First-principles data

r2SCAN run on LaAu4Zn2 (I4/mmm) finished: small-sphere absorption in water over the 400–700 nm range = 17 μm²/μm³, small-sphere absorption in water over the 700–1350 nm range = 5.5 μm²/μm³
r2SCAN run on Ca2Pd2Ge3 (calcium palladium germanide) (Cmcm) finished: small-sphere absorption in water over the 400–700 nm range = 15 μm²/μm³, small-sphere absorption in water over the 700–1350 nm range = 6.8 μm²/μm³
r2SCAN run on intermetallic PdCuAg (Cmcm) finished: small-sphere absorption in water over the 400–700 nm range = 21 μm²/μm³, small-sphere absorption in water over the 700–1350 nm range = 5.8 μm²/μm³
r2SCAN run on intermetallic Ba2Pt (Fm-3m) finished: small-sphere absorption in water over the 400–700 nm range = 29 μm²/μm³, small-sphere absorption in water over the 700–1350 nm range = 8.3 μm²/μm³
r2SCAN run on intermetallic HfZrAl (P63/mmc) finished: small-sphere absorption in water over the 400–700 nm range = 12 μm²/μm³, small-sphere absorption in water over the 700–1350 nm range = 5.4 μm²/μm³
r2SCAN run on Y4Rh7P6 (yttrium rhodium phosphide) (Im-3m) finished: small-sphere absorption in water over the 400–700 nm range = 16 μm²/μm³, small-sphere absorption in water over the 700–1350 nm range = 5.1 μm²/μm³
r2SCAN run on intermetallic NbVMoFe (F-43m) finished: small-sphere absorption in water over the 400–700 nm range = 9.5 μm²/μm³, small-sphere absorption in water over the 700–1350 nm range = 3.4 μm²/μm³
r2SCAN run on RbMg4Tl5 (P4/mmm) finished: small-sphere absorption in water over the 400–700 nm range = 17 μm²/μm³, small-sphere absorption in water over the 700–1350 nm range = 1.2 μm²/μm³
r2SCAN run on intermetallic YPt4Ga6 (P-6m2) finished: small-sphere absorption in water over the 400–700 nm range = 19 μm²/μm³, small-sphere absorption in water over the 700–1350 nm range = 3.8 μm²/μm³
r2SCAN run on intermetallic YCo4Zn (F-43m) finished: small-sphere absorption in water over the 400–700 nm range = 18 μm²/μm³, small-sphere absorption in water over the 700–1350 nm range = 4.2 μm²/μm³
r2SCAN run on MgRh6Si4 (magnesium rhodium silicide) (P-6m2) finished: small-sphere absorption in water over the 400–700 nm range = 15 μm²/μm³, small-sphere absorption in water over the 700–1350 nm range = 4.9 μm²/μm³
r2SCAN run on intermetallic Mg3WRh4 (P4/mmm) finished: small-sphere absorption in water over the 400–700 nm range = 18 μm²/μm³, small-sphere absorption in water over the 700–1350 nm range = 4.7 μm²/μm³